Calculated properties

Formula; Space group; Functional; Unit cell volume [Å³]; Number of atoms in the cell; Volume per atom [Å³]
Ba3Ti2S6; I4/mmm; HSE06 hybrid DFT; 585.4; 22; 26.61